Calculated properties

compound & symmetry & method & result \\
\hline
tetragonal Ga₃Ge & I4/mmm & DFT (r2SCAN) & ρ × λ (worst axis) 6.33 ×10⁻¹⁶ Ω m² \\
tetragonal YRh₂IrC & P4/mmm & DFT (r2SCAN) & ρ × λ (worst axis) 74.6 ×10⁻¹⁶ Ω m² \\
orthorhombic Hf₂ZrIn₃ & Cmmm & DFT (r2SCAN) & ρ × λ (worst axis) 16.0 ×10⁻¹⁶ Ω m² \\
orthorhombic ScTi₂Pd₃ & Cmmm & DFT (r2SCAN) & ρ × λ (worst axis) 13.5 ×10⁻¹⁶ Ω m²; transport spin polarization -4 % \\
orthorhombic YPdGa₂ & Cmcm & DFT (r2SCAN) & ρ × λ (worst axis) 17.6 ×10⁻¹⁶ Ω m² \\
ScHf4Se8 & R-3m & DFT (r2SCAN) & ρ × λ (worst axis) 49.5 ×10⁻¹⁶ Ω m² \\
monoclinic KTi₅S₈ & C2/m & DFT (r2SCAN) & ρ × λ (worst axis) 129 ×10⁻¹⁶ Ω m² \\
monoclinic ScMgZn₁₁ & C2/m & DFT (r2SCAN) & ρ × λ (worst axis) 21.9 ×10⁻¹⁶ Ω m² \\
orthorhombic Sc₆Co₅Ga & Immm & DFT (r2SCAN) & ρ × λ (worst axis) 36.5 ×10⁻¹⁶ Ω m²; transport spin polarization 78 % \\
HfZrCu3 & Cmcm & DFT (r2SCAN) & ρ × λ (worst axis) 33.4 ×10⁻¹⁶ Ω m²; transport spin polarization -4 % \\
HfTiZnAl & P4mm & DFT (r2SCAN) & ρ × λ (worst axis) 24.6 ×10⁻¹⁶ Ω m²; transport spin polarization 10 % \\
monoclinic Zr₂TiNi₄As₄ & Pm & DFT (r2SCAN) & ρ × λ (worst axis) 185 ×10⁻¹⁶ Ω m² \\